Formula; Space group; Theory; Result
triclinic C₁₆H₁₉CrS₂; P1̄; r2SCAN+rVV10; "electron density of states mass 5.8 m_e; effective density of conduction states at 300 K 3.5e+20 per cm³; distance to the next conduction band of its spin 0.06 eV; hole density of states mass 19 m_e; effective density of valence states at 300 K 2e+21 per cm³; distance to the next valence band of its spin 0.26 eV"
HgCd2Te3; Cmc21; r2SCAN+rVV10; "electron density of states mass 0.062 m_e; effective density of conduction states at 300 K 3.9e+17 per cm³; distance to the next conduction band 0.81 eV; hole mass 0.78 m_e; hole density of states mass 1.2 m_e; effective density of valence states at 300 K 3.3e+19 per cm³"
KYbFeO3; Cmcm; r2SCAN+U; "electron density of states mass 13 m_e; effective density of conduction states at 300 K 1.2e+21 per cm³; distance to the next conduction band of its spin 0.00 eV; distance to the conduction bottom of the other spin 1.44 eV; hole mass 8.6 m_e; hole density of states mass 7.6 m_e"
Ca5CdSe6; C2/m; r2SCAN+rVV10; "electron density of states mass 0.36 m_e; effective density of conduction states at 300 K 5.3e+18 per cm³; distance to the next conduction band 1.40 eV; hole mass 1.1 m_e; hole density of states mass 2.0 m_e; effective density of valence states at 300 K 6.9e+19 per cm³"